Computed values

formula  space group  theory  result
Ca₂Ir₂Ga  Immm  r²SCAN+rVV10  unit cell volume (10 atoms) 201.4 Å³
Ca₇Sb₃O₂  I4/mmm  r²SCAN  unit cell volume 580.3 Å³; number of atoms in the cell 24; volume per atom 24.18 Å³